{"formula": "SrCu₂GeO₄", "sg": "I-42m", "xc": "r2SCAN", "density of states within about 0.2 eV of the Fermi level [states/eV per atom]": 0.109}
{"formula": "melt-quenched amorphous Hf₀.₈₅Y₀.₁₅Ox", "xc": "r²SCAN+rVV10", "remark": "a learned potential made the glass", "density [g/cm³]": 8.892, "Young's modulus [GPa]": 137.008, "mean coordination of the cations": 6.402, "mean bond length [Å]": 2.133, "formation energy [eV/atom]": -3.758}
{"formula": "Ra₂ScReO₆", "sg": "Fm-3m", "xc": "r2SCAN", "states at the Fermi level per eV per atom of its element (Ra 6d)": 0.060, "states at the Fermi level per eV per atom of its element (Sc 3d)": 0.11, "states at the Fermi level per eV per atom of its element (Re 5d)": 2.29, "states at the Fermi level per eV per atom of its element (O 2p)": 0.25}
{"formula": "Mg2BeS3", "sg": "Cc", "case": "+1.5% shear strain between [010] and [001]", "xc": "v2-sregTM", "calculated band gap [eV]": 3.50}
{"formula": "YAgSnS₃", "sg": "P2₁/m", "xc": "r2SCAN", "electron mass (along b) [m_e]": 0.58, "electron mass (at 3° from a) [m_e]": 0.60, "electron mass (at 3° from the normal to the ab plane) [m_e]": 2.4}
{"formula": "Sr₂Cu₁₅Ga₂", "sg": "R-3m", "xc": "r2SCAN", "absorption of a small sphere in water (400 to 700 nm) [μm²/μm³]": 21, "absorption of a small sphere in water (700 to 1350 nm) [μm²/μm³]": 2.7}
{"formula": "ordered CaGa₀.₈Al₀.₂", "sg": "P4/mmm", "xc": "r2SCAN", "states at the Fermi level [per eV per atom]": 0.43}
{"formula": "SrZn₂Sn₂", "sg": "I4/mmm", "xc": "r2SCAN", "formation energy [eV per atom]": -0.38}
{"formula": "NbFeCoSi", "sg": "F-43m", "xc": "r2SCAN", "lowest optical phonon at the zone centre (negative if imaginary) [cm⁻¹]": 216.8}
{"formula": "LaAuZn₂In", "sg": "I-4m2", "xc": "r2SCAN", "bulk modulus [GPa]": 82}
{"formula": "La₂AgIn", "sg": "Pmm2", "xc": "r2SCAN", "states at the Fermi level per eV per atom of its element (La 5d)": 1.30, "states at the Fermi level per eV per atom of its element (La 4f)": 0.14, "states at the Fermi level per eV per atom of its element (Ag 4d)": 0.10, "states at the Fermi level per eV per atom of its element (In 5s)": 0.045, "states at the Fermi level per eV per atom of its element (In 5p)": 0.63}
{"formula": "In₅P₃Te₃", "sg": "Cm", "xc": "r2SCAN", "volume [Å³ per atom]": 30.4}
{"formula": "Sr₂Zr₃O₈", "sg": "C2/m", "case": "Ni_Zr center, Wyckoff position 4h (0, 0.26, 0.5)", "xc": "HSE06", "transition level above valence band (-1/-2) [eV]": 2.06, "transition level below conduction band (-1/-2) [eV]": 3.45, "transition level above valence band (-2/-3) [eV]": 5.21, "transition level below conduction band (-2/-3) [eV]": 0.29}
{"formula": "TiTa₆W₅", "sg": "Immm", "xc": "PET-OMat-S (machine-learned potential)", "lowest optical phonon at the zone centre (negative if imaginary) [cm⁻¹]": 104.0}
{"formula": "PtSi₂(010) surface", "sg": "Pnnm", "case": "d_slab = 12.0 Å", "xc": "r2SCAN", "work function [eV]": 4.76}
{"formula": "ordered Cd₀.₇₅Zn₀.₂₅S₀.₇₅Se₀.₂₅", "sg": "R3m", "xc": "PBEsol", "density [g/cm³]": 6.180, "mean distance to the nearest neighbour [Å]": 2.661, "lattice constant a [Å]": 3.786, "lattice constant c [Å]": 37.53, "mean distance from the Cd site to its 6 nearest neighbours [Å]": 2.728}
{"formula": "Im-3m V(110) on P63/mcm Sc5Ge3(10-10)", "xc": "r²SCAN+rVV10", "work of separation [J/m²]": 3.73, "shortest distance across [Å]": 2.49, "contact potential [eV]": 0.371}
{"formula": "ZrCoNiZn", "sg": "F-43m", "xc": "rSCAN", "density of states within about 0.2 eV of the Fermi level [states/eV per atom]": 0.810, "mean Fermi velocity [10⁵ m/s]": 3.179}
{"formula": "Cd2Sn2SbP3", "sg": "C2", "xc": "r²SCAN+rVV10", "bulk modulus [GPa]": 60}
{"formula": "C2F3N", "sg": "Cmc21", "case": "at 3 GPa", "xc": "r²SCAN+D3(BJ)", "remark": "doubtful", "hole mass (harmonic mean over directions) [m_e]": 6.413}
{"formula": "CuTaO₃", "sg": "C2/m", "xc": "r2SCAN", "volume [Å³ per atom]": 13.7}
{"formula": "RePO₃Cl₆", "sg": "P2₁/c", "xc": "r²SCAN+rVV10", "nearest neighbours (P–O) [Å]": 1.48, "nearest neighbours (Re–O) [Å]": 1.68, "nearest neighbours (P–Cl) [Å]": 1.97, "nearest neighbours (Re–Cl) [Å]": 2.29}
{"formula": "Ni₂SiO₄", "sg": "Fd-3m", "xc": "r²SCAN+U", "Curie Weiss temperature [K]": 11}
{"formula": "Li2CrV3O8", "sg": "C2/c", "xc": "r²SCAN+U shifted to the HSE06 gap", "refractive index at long wavelengths": 2.46, "electronic permittivity": 6.05, "refractive index at 589 nm": 1.98, "birefringence at long wavelengths": 0.607, "birefringence at 589 nm": 0.364, "onset of direct absorption at 1 per μm [eV]": 1.59}